PBE predicts that HfSiO4 in Ima2 has a volume of the unit cell (Z = 4) of 610.4 Å³.
PBE0 gives orthorhombic RbSeO2F in Pnma a volume of the unit cell of 410.2 Å³ and a number of formula units Z of 4.
r2SCAN gives ScSnO2F in P4mm a volume of the unit cell of 73.50 Å³ and a number of atoms in the cell of 5.
SOGGA gives cubic Ba2LaAsO6 in Fm-3m a volume of the unit cell (Z = 4) of 582.6 Å³.
r2SCAN predicts that tetragonal cesium nitride (CsN2) in I4/mmm has a volume of the unit cell (6 atoms) of 155.0 Å³.
PBEsol predicts that tetragonal Pd5SnPb intermetallic in P4/mmm has a volume of the unit cell (7 atoms) of 122.3 Å³ and a volume per atom of 17.47 Å³.
BEEF-vdW gives monoclinic Li4Sr3Ge2N6 in C2/m a volume of the unit cell (30 atoms) of 398.6 Å³.
CHGNet 0.3.0 (machine-learned potential) gives orthorhombic lithium iron hafnium oxide (LiFeHf2O6) in Amm2 (remark: not the ground state) a volume of the unit cell of 277.7 Å³ and a number of formula units Z of 2.
PBEsol predicts that hexagonal francium cadmium arsenide (FrCdAs) in P-6m2 has a volume of the unit cell of 104.7 Å³, a number of atoms in the cell of 3 and a volume per atom of 34.91 Å³.
PET-OMat-S (machine-learned potential) gives rhombohedral Si4Ge3Sn in R3m a volume of the unit cell (hexagonal axes) of 559.8 Å³ and a number of formula units Z of 3.
PET-OMat-S (machine-learned potential) gives zinc telluride (ZnTe) a volume of the unit cell of 236.4 Å³ and a number of atoms in the cell of 8.
r2SCAN predicts that B32 LiGa has a volume of the unit cell of 235.0 Å³ and a number of atoms in the cell of 16.
SCAN predicts that RuRh in P4/mmm has a volume of the unit cell of 26.60 Å³ and a number of atoms in the cell of 2.
PET-MAD-S 1.6 (machine-learned potential) gives In2FBr in P4/mmm a volume of the unit cell (Z = 1) of 119.4 Å³.
r2SCAN gives hexagonal LaAu2Ga intermetallic in P63/mmc a volume of the unit cell (8 atoms) of 179.2 Å³.
r²SCAN+rVV10 predicts that SnSiSe4 in P-42c has a volume of the unit cell of 332.8 Å³ and a number of formula units Z of 2.
r2SCAN gives tetragonal SrPd4Au2 intermetallic in I4/mmm a volume of the unit cell of 256.6 Å³ and a number of formula units Z of 2.
r2SCAN gives Mg2Ni4As3P in Amm2 a volume of the unit cell of 296.8 Å³, a number of atoms in the cell of 20 and a volume per atom of 14.84 Å³.
HSE06 predicts that Y3AgCuAuTe6 in P3m1 has a volume of the unit cell of 373.4 Å³ and a number of atoms in the cell of 12.
PBEsol predicts that rhombohedral NiAgPt5 intermetallic in R3m has a volume of the unit cell (hexagonal axes) of 307.8 Å³, a number of atoms in the cell of 21 and a volume per atom of 14.66 Å³.
PET-OMat-S+D3(BJ) (machine-learned potential) predicts that trigonal scandium indium nitride (Sc2InN3) in P-3m1 has a volume of the unit cell (6 atoms) of 70.27 Å³ and a volume per atom of 11.71 Å³.
rVV10 predicts that α-quartz-type GaAsO4 has a volume of the unit cell (18 atoms) of 249.8 Å³.
LDA gives tetragonal SbB3As4 in P-4m2 a volume of the unit cell of 133.8 Å³ and a number of atoms in the cell of 8.
r²SCAN+rVV10 predicts that tetragonal PbBi2Nb2O9 has a volume of the unit cell of 373.5 Å³ and a number of atoms in the cell of 28.
PBEsol predicts that orthorhombic Fr3CsBrCl3 in Amm2 has a volume of the unit cell (16 atoms) of 708.8 Å³.
PET-MAD-S 1.6 (machine-learned potential) predicts that monoclinic PtCu2 intermetallic in C2/m has a volume of the unit cell of 155.4 Å³ and a number of atoms in the cell of 12.
HSE06+D3 predicts that Cu2BeGeTe4 in I-4 has a volume of the unit cell (16 atoms) of 390.4 Å³ and a volume per atom of 24.40 Å³.
PBEsol gives CoCu2Sb8 in P-1 a volume of the unit cell (11 atoms) of 258.0 Å³.
r²SCAN+rVV10 predicts that rhombohedral LiAl(CO3)2 in R-3 has a volume of the unit cell (hexagonal axes) of 255.6 Å³, a number of formula units Z of 3 and a volume per atom of 8.520 Å³.
r2SCAN predicts that tetragonal Ti4AlGe6Si in I-4m2 has a volume of the unit cell (Z = 2) of 376.6 Å³ and a volume per atom of 15.69 Å³.
r2SCAN predicts that hexagonal titanium vanadium boride (TiV2B6) in P6/mmm has a volume of the unit cell (Z = 1) of 71.91 Å³.
PBEsol predicts that monoclinic Ba3SrLi3AgAs4 in Cm has a volume of the unit cell (Z = 2) of 615.0 Å³.